First-principles data

[r2SCAN] MoPt (Pmma), -1% uniaxial strain along [100]: maximum first-shell Pt–neighbour separation r_max = 2.843 Å, mean ε_trans = 0.249 %